DFT results

LiCuSn (P63/mmc)
functional: PBEsol
cell volume: 98.34 Å³
number of formula units Z: 2
volume per atom: 16.39 Å³

SnV7 (I4/mmm)
functional: r²SCAN
cell volume V (Z = 2): 231.5 Å³

Gd11LuAl20O48 (F222)
functional: r²SCAN
cell volume V (Z = 4): 3533 Å³
volume per atom: 11.04 Å³

GaAlAs2 (Cm)
functional: LDA
remark: doubtful
cell volume V: 357.6 Å³
number of formula units Z: 4
volume per atom: 22.35 Å³

Ga3GeCN3 (Pm)
functional: PBEsol
unit cell volume: 92.15 Å³
number of atoms in the cell: 8

Ca2Au2Ag3 (C2/m)
functional: PBEsol
conventional cell volume (Z = 2): 295.6 Å³
volume per atom: 21.11 Å³

PdIrHf2 (I4/mmm)
functional: PBEsol
volume of the conventional unit cell: 138.9 Å³
number of atoms in the cell: 8

SnHfBa2O6 (Fm-3m)
functional: r2SCAN+rVV10
conventional cell volume (Z = 4): 567.6 Å³